Within DFT (r2SCAN), ThRuAsO in P4/nmm is found to have a mass density of 10.40 g/cm3, an E_compound − E_competing phases of 1 meV per atom, an atomization energy per atom of 6.57 eV atom⁻¹ and a DOS at EF of 0.58 per eV per atom. MgSnAsP in I2₁2₁2₁ was studied in r²SCAN+rVV10, where its mass density equals 3.97 g/cm3, its E_compound − E_competing phases equals 3 meV per atom and its atomization energy per atom equals 3.37 eV atom⁻¹. Within DFT (r2SCAN), In₃W₂O₁₀ in I222 is found to have a mass density of 7.44 g/cm3 and an atomization energy per atom of 5.47 eV atom⁻¹. Zr2Re3Os in R-3 was studied in DFT (r2SCAN), where its mass density equals 14.98 g/cm3, its E_compound − E_competing phases equals 20 meV per atom, its atomization energy per atom equals 7.44 eV atom⁻¹ and its DOS at EF equals 0.91 per eV per atom. Within DFT (r2SCAN), CsCu₂PS₄ in Pmn2₁ is found to have a mass density of 3.48 g/cm3, an E_compound − E_competing phases of 63 meV per atom and an atomization energy per atom of 3.56 eV atom⁻¹. Within DFT (r2SCAN), CuBe₂GaSe₄ in I-42m is found to have a mass density of 5.00 g/cm3, an E_compound − E_competing phases of 26 meV per atom and an atomization energy per atom of 3.79 eV atom⁻¹. Within r²SCAN+rVV10, amorphous Si63Zn19Ti18 oxide (remark: a learned potential made the glass) is found to have a ρ of 2.89 g/cm3. Ba₂CuO₂(BO₃) in P2₁/m was studied in DFT (r2SCAN), where its mass density equals 5.16 g/cm3, its E_compound − E_competing phases equals 45 meV per atom and its atomization energy per atom equals 5.52 eV atom⁻¹. Within DFT (r2SCAN), TiTa₅C₄ in C2/m is found to have a mass density of 13.15 g/cm3, an E_compound − E_competing phases of 77 meV per atom, an atomization energy per atom of 8.20 eV atom⁻¹ and a DOS at EF of 0.30 per eV per atom. silicon carbide in P-3m1 was studied in DFT (r2SCAN), where its mass density equals 3.12 g/cm3, its E_compound − E_competing phases equals 202 meV per atom and its atomization energy per atom equals 6.24 eV atom⁻¹. Experimentally, SiC (4H, P63mc) has a density of 3.21 g/cm³. Experimentally, SiC (phase not stated) has a cohesive energy of 283 kcal/mol (heat of vaporization). Co₂Pt in Immm was studied in DFT (r2SCAN), where its mass density equals 13.83 g/cm3, its E_compound − E_competing phases equals 71 meV per atom, its atomization energy per atom equals 5.07 eV atom⁻¹ and its DOS at EF equals 0.96 per eV per atom. zincblende gallium(III) arsenide in F-43m was studied in DFT (r2SCAN), where its mass density equals 5.28 g/cm3, its E_compound − E_competing phases equals -454 meV per atom and its atomization energy per atom equals 3.31 eV atom⁻¹. Experiment gives GaAs (F-43m) a density of 5.3 g/cm³ (cubic, single crystal) and a cohesive energy of 3.26 eV per atom. Within r²SCAN+rVV10, amorphous In73Al13Sn8Ga6 oxide (remark: a learned potential made the glass) is found to have a ρ of 6.39 g/cm3. Within DFT (r2SCAN), Lu₂ZnNi₂ in Immm is found to have a mass density of 10.34 g/cm3, an average distance from each atom to its closest neighbor of 2.562 Å, a lattice parameter a of 4.129 Å, a unit cell dimension b of 5.264 Å, a lattice parameter c of 7.875 Å and a mean bond length between the Ni site and its 3 nearest neighbours of 2.476 Å. amorphous Fe78B12Nb10 was studied in DFT (r2SCAN) (remark: a learned potential made the glass), where its ρ equals 7.647 g/cm3, its mean number of nearest neighbours equals 12.36, its mean bond length equals 2.564 Å and its E_form equals 0.078 eV atom⁻¹. Within DFT (r2SCAN), SrLi₂Te₂ in I4/mmm is found to have a mass density of 4.400 g/cm3, an average distance from each atom to its closest neighbor of 2.930 Å, a lattice parameter a of 4.299 Å, a lattice parameter c of 14.57 Å and a mean bond length between the Li site and its 8 nearest neighbours of 2.903 Å. HfTiCr4 in F-43m (1 + 1 superlattice) was studied in DFT (r2SCAN), where its mass density equals 8.621 g/cm3, its average distance from each atom to its closest neighbor equals 2.593 Å, its lattice parameter a equals 6.943 Å, its mean Ti–neighbor distance (16 nearest neighbors) equals 2.910 Å and its mean Hf–neighbor distance (16 nearest neighbors) equals 2.911 Å. Within DFT (r2SCAN), Sc₂MoN₄ in R3m is found to have a mass density of 5.41 g/cm3 and an atomization energy per atom of 5.95 eV atom⁻¹. ordered Ge₀.₅Si₀.₅Se₂ in P-1 was studied in r²SCAN+rVV10, where its mass density equals 4.29 g/cm3, its E_compound − E_competing phases equals 3 meV per atom and its atomization energy per atom equals 3.68 eV atom⁻¹. Within DFT (r2SCAN), Ga2PN in P3m1 is found to have a mass density of 4.907 g/cm3, an average distance from each atom to its closest neighbor of 2.067 Å, a lattice parameter a of 3.514 Å, a lattice parameter c of 5.835 Å and a mean bond length between the N site and its 4 nearest neighbours of 2.066 Å. Within DFT (r2SCAN), antiperovskite Ca₃BiN is found to have a mass density of 4.89 g/cm3, an E_compound − E_competing phases of -124 meV per atom and an atomization energy per atom of 3.88 eV atom⁻¹. Within r²SCAN+rVV10, amorphous Si43Se57 (remark: a learned potential made the glass) is found to have a ρ of 3.215 g/cm3, a Young's modulus of elasticity of 21.668 GPa, a mean number of nearest neighbours of 2.867, a mean bond length of 2.309 Å and an E_form of -0.301 eV atom⁻¹. Within DFT (r2SCAN), Mn₃Co₄Si in I4/mmm is found to have a mass density of 7.97 g/cm3, an E_compound − E_competing phases of 39 meV per atom, an atomization energy per atom of 4.44 eV atom⁻¹ and a DOS at EF of 0.54 per eV per atom. Within DFT (r2SCAN), LaMn₂B₆ in Immm is found to have a mass density of 5.98 g/cm3, an E_compound − E_competing phases of 29 meV per atom, an atomization energy per atom of 5.79 eV atom⁻¹ and a DOS at EF of 0.24 per eV per atom. Within r²SCAN+rVV10, amorphous Ge37Sb19Se44 (remark: a learned potential made the glass) is found to have a ρ of 5.020 g/cm3, a Young's modulus of elasticity of 29.667 GPa, a mean number of nearest neighbours of 2.970, a mean bond length of 2.542 Å and an E_form of -0.085 eV atom⁻¹. SrIn₂As₂ in P6₃/mmc was studied in r²SCAN+rVV10, where its mass density equals 5.52 g/cm3, its E_compound − E_competing phases equals -61 meV per atom and its atomization energy per atom equals 3.47 eV atom⁻¹. Within r²SCAN+rVV10, amorphous Ge₉Ag₅Te₆₆S₂₀ (remark: a learned potential made the glass) is found to have a ρ of 5.33 g/cm3. Within DFT (r2SCAN), HfTi₃V₈N₄ in I4mm is found to have a mass density of 6.810 g/cm3, an average distance from each atom to its closest neighbor of 2.140 Å, a lattice parameter a of 4.340 Å, a lattice parameter c of 20.34 Å and a mean bond length between the Hf site and its 5 nearest neighbours of 2.165 Å. ordered ScGa₀.₄Al₂.₆ in P4/m was studied in DFT (r2SCAN), where its mass density equals 3.50 g/cm3, its E_compound − E_competing phases equals -2 meV per atom, its atomization energy per atom equals 4.11 eV atom⁻¹ and its DOS at EF equals 0.29 per eV per atom. SrCuScF₆ in P-31c was studied in DFT (r2SCAN), where its mass density equals 3.75 g/cm3, its E_compound − E_competing phases equals 145 meV per atom and its atomization energy per atom equals 5.15 eV atom⁻¹. Within DFT (r2SCAN), Al₃₂O₄₇ in P1 is found to have a mass density of 3.95 g/cm3, an E_compound − E_competing phases of 25 meV per atom and an atomization energy per atom of 6.40 eV atom⁻¹. Within DFT (r2SCAN), amorphous Ni₄₄Pt₃₁P₂₅ (remark: a learned potential made the glass) is found to have a ρ of 12.1 g/cm3.